When MnK₂Se₂ in No. 72 is calculated with r²SCAN, the r2SCAN BTE mean free path Λ50 at 50% thermal conductivity accumulation at 300 K is 15.4 nm and the 4-phonon to total scattering rate ratio for heat-carrying modes (phonon BTE, r2SCAN, 300 K) is 12.0 %.